Simulation summary

## Ga₂O₃, sodium hopping between interstitial positions, β-phase, 1+ charge state
RPA+ on r2SCAN's orbitals results
remark: this method missed its lab check
E_m along [0 1 0]: 0.39 eV

## ScOI in C2/m, at 300 K
r2SCAN+rVV10 results
lattice heat conductivity: 4.0 W/mK
k_L (no isotope scattering): 4.0 W/mK
lattice thermal conductivity of a polycrystal with 100 nm grains: 3.3 W/mK
thermal diffusivity α (lattice only): 2.5 mm²/s
C_V: 1.57 MJ/(m³ K)
anharmonic phonon line width in % of frequency (heat-capacity-weighted average): 1.9

## C12H8O2S in C2/c, at 1.5 GPa
r2SCAN+D3(BJ) results
reciprocal of the direction-averaged inverse hole effective mass: 2.362 m₀

## ZrRu₂Si in Fm3̄m, no. 225, uniaxial strain ε = -3% along [001]
PET-MAD-S 1.6 (machine-learned potential) results
volume: 14 A^3/atom